Computed values

Within r2SCAN+rVV10, cubic Ca(100) on top of C49 HfGe$_{2}$(010) is found to have a work of separation (WoS) of 2.58 J m-2, a d$_{min}$ (film–substrate) of 3.08 Å and a contact potential of -2.39 eV.

Within DFT-r2SCAN, BaCa2Pd9 (R-3m) is found to have a calculated electronic band gap of 0.0 eV.